Calculated properties

## Cl4Cs2GeI2 (space group I4/mmm, #139)
r2SCAN+rVV10 results
electron density of states mass: 0.45 m_e
effective density of conduction states at 300 K: 7.5e+18 per cm³
distance to the next conduction band: 4.31 eV
hole mass: 1.4 m_e
hole density of states mass: 3.1 m_e
effective density of valence states at 300 K: 1.4e+20 per cm³

## As4GeSiZn2 (space group I-42m, #121)
r2SCAN with spin–orbit coupling results
remark: The undoped crystal's own electrons and holes change the coefficient by 10 μV/K or more up to 10¹⁹ per cm³ at 300 K, up to 10²⁰ at 600 K and up to 10²⁰ at 900 K, and the second set's often at heavier doping and lower temperature too. Those values, of which some even have their sign reversed, hang on the overlap, and on giving electrons and holes the same relaxation time. r2SCAN can close a real gap. HSE06 gives these bands a gap of 0.35 eV
undoped Seebeck coefficient (a, 300 K): -47 μV/K
undoped Seebeck coefficient (a, 600 K): -44 μV/K
undoped Seebeck coefficient (a, 900 K): -41 μV/K
undoped Seebeck coefficient (c, 300 K): -40 μV/K
undoped Seebeck coefficient (c, 600 K): -20 μV/K
undoped Seebeck coefficient (c, 900 K): -2 μV/K